Calculated properties

Ga2 In1 Zr5 (space group I4/mcm) by r2SCAN meta-GGA → In atomic magnetic moment μ(In) -0.06 μB, Ga atomic magnetic moment μ(Ga) -0.05 μB
Mn2 Na3 S6 U1 (space group C2/m) by r2SCAN meta-GGA → U atomic magnetic moment μ(U) 1.20 μB
K1 O8 P2 W1 (space group P2$_1$/c) by r2SCAN+U → W atomic magnetic moment μ(W) 0.35 μB
Bi4 Fe1 Pd15 (space group P4/mmm) by r2SCAN meta-GGA → Fe atomic magnetic moment μ(Fe) 3.59 μB
Na4 Np3 Pu1 Te8 (space group R$\bar{3}$m) by r2SCAN+rVV10 → Np atomic magnetic moment μ(Np) 3.84 μB, Pu atomic magnetic moment μ(Pu) 5.01 μB
Cd1 F12 Li6 (space group R$\bar{3}$) by r2SCAN meta-GGA → Cd atomic magnetic moment μ(Cd) 0.14 μB
Au1 Sc1 Zr2 (space group P4mm) by r2SCAN meta-GGA → Sc atomic magnetic moment μ(Sc) 0.24 μB
tetragonal NaGdW$_2$O$_8$ (space group I$\bar{4}$) by r2SCAN meta-GGA → Gd atomic magnetic moment μ(Gd) 6.90 μB